DFT-r2SCAN gives ScSbTe (P4/nmm) a cell volume V of 165.8 Å³ and a number of atoms in the cell of 6.

DFT-PBE predicts that Lu₂RhAl₂ (Immm, orthorhombic) has a cell volume V of 203.8 Å³, a number of formula units Z of 2 and a volume per atom of 20.38 Å³.

SevenNet-0+D3(BJ) (machine-learned potential) gives LaYO3 (P3m1) a cell volume V of 74.78 Å³ and a number of atoms in the cell of 5.

DFT-r2SCAN gives Na₂ZnPtO₄ (P2/m, monoclinic) a cell volume V (Z = 1) of 87.52 Å³.

DFT-r2SCAN gives BeCdGeS₃O (P1, triclinic) a cell volume V (Z = 1) of 131.2 Å³ and a volume per atom of 18.75 Å³.

DFT-r2SCAN gives Ga2GeO5 (Pnnm) a cell volume V of 393.0 Å³ and a number of atoms in the cell of 32.

AM05 gives ZnSb2O6 (P42/mnm) a cell volume V of 206.3 Å³ and a number of formula units Z of 2.

DFT-PBEsol gives K₄MgAsP (R3m, rhombohedral) a cell volume V (hexagonal axes) of 769.6 Å³ and a number of formula units Z of 3.

r2SCAN+rVV10 gives Mn₃V₂PtC₂ (Cm, monoclinic) (remark: doubtful) a cell volume V of 176.9 Å³, a number of formula units Z of 2 and a volume per atom of 11.05 Å³.

DFT (LDA) predicts that HfTaC2 (R-3m) has a cell volume V (hexagonal axes) of 135.7 Å³ and a number of formula units Z of 3.

PBE+U predicts that Sr2TiPbO6 (I4/m) has a cell volume V (20 atoms) of 280.0 Å³ and a volume per atom of 14.00 Å³.

DFT-PBEsol gives In₂AsSb (C2/m, monoclinic) a cell volume V of 199.8 Å³, a number of formula units Z of 2 and a volume per atom of 24.98 Å³.